Calculated properties

Cd₂SeTe (R3m); bond-order (force field); unit cell volume (hexagonal axes) 367.9 Å³; number of formula units Z 3; volume per atom 30.66 Å³
In₃Ga₃P₄Sb₂ (P3m1); PET-OMat-S (machine-learned potential); conventional cell volume (12 atoms) 319.5 Å³; volume per atom 26.63 Å³
NiFe (C2/m); DFT (r2SCAN); cell volume (4 atoms) 44.62 Å³
Ti₄CBi₂ (Pmma); r2SCAN+rVV10; cell volume 251.0 Å³; number of formula units Z 2; volume per atom 17.93 Å³
lithium silver bismuth chloride LiAg₂BiCl₆ (R3); SCAN; cell volume V (hexagonal axes) 721.5 Å³; number of formula units Z 3; volume per atom 24.05 Å³
Ag₂Au₉In intermetallic (C2/m); DFT (r2SCAN); unit cell volume (Z = 2) 426.2 Å³
indium gallium aluminum antimonide In₂GaAlSb₄ (Fmm2); DFT-PBE; conventional cell volume 2125 Å³; number of atoms in the cell 64
Hg₂TeS (P4̄m2); DFT-PBE; volume of the unit cell 127.7 Å³; number of formula units Z 1